* tetragonal Cr5B3 (I4/mcm): revPBE+D3 spin moment at the Cr site 0.00 μB